Calculated properties

Task: estimate the PBEsol+DMFT result for Sc$_2$FeCo$_3$ [#166] ((0001) biaxial strain, ε$_∥$ = +1.6%, ε$_⊥$ = 0).
Answer: Sommerfeld coefficient γ 51.876 mJ/(mol K²)

Task: estimate the PBEsol+DMFT result for TaNbAs4 [P1].
Answer: Sommerfeld coefficient γ 1.068 mJ/(mol K²)

Q: What does PBEsol+DMFT give for TaNi$_5$ [#65]?
A: The Sommerfeld coefficient γ is 13.416 mJ/(mol K²).

Task: estimate the PBEsol+DMFT result for BaCoGa$_2$ [#11].
Answer: Sommerfeld coefficient γ 8.284 mJ/(mol K²)

Task: estimate the PBEsol+DMFT result for LaCoNiAs2 [I-4m2] (-1% uniaxial strain along [001]).
Answer: Sommerfeld coefficient γ 16.300 mJ/(mol K²)

Q: What does PBEsol+DMFT give for ZrHf4Co [P4/mmm]?
A: The Sommerfeld coefficient γ is 16.110 mJ/(mol K²).

Q: What does PBEsol+DMFT give for the (001) surface of PdCuSn [I4/mmm] (20.3 Å film)?
A: The Sommerfeld coefficient γ is 3.321 mJ/(mol K²).

Task: estimate the PBEsol+DMFT result for HfRuVN$_3$ [#44].
Answer: Sommerfeld coefficient γ 7.092 mJ/(mol K²)

Q: What does PBEsol+DMFT give for MoIr [P4/mmm]?
A: The Sommerfeld coefficient γ is 2.586 mJ/(mol K²).

Task: estimate the PBEsol+DMFT result for Ti4AgGa3 [P4/mmm].
Answer: Sommerfeld coefficient γ 22.848 mJ/(mol K²)

Task: estimate the PBEsol+DMFT result for IrNiPd4 [No. 38] (-1.5% biaxial strain in the (001) plane).
Answer: Sommerfeld coefficient γ 22.836 mJ/(mol K²)

Q: What does PBEsol+DMFT give for a (100) slab of Ru$_5$Ir$_4$ [#139] (8.0 Å thick film)?
A: The Sommerfeld coefficient γ is 39.114 mJ/(mol K²).